Q: What does Vashishta (force field) give for β-cristobalite silicon(IV) oxide (I-42d, No. 122)?
A: The unit cell volume is 174.2 Å³ and the number of atoms in the cell is 12.

Q: What does r2SCAN+rVV10 give for Cu3Te4 (P-42m)?
A: The unit cell volume is 173.4 Å³, the number of formula units Z is 1 and the volume per atom is 24.77 Å³.

Task: estimate the r2SCAN meta-GGA result for GeSiON2 (Cm).
Answer: unit cell volume 254.4 Å³ and number of atoms in the cell 20

Q: What does r2SCAN+D3(BJ) give for WMoS2Se2 (Pmc21, No. 26)?
A: The cell volume is 232.2 Å³, the number of formula units Z is 2 and the volume per atom is 19.35 Å³.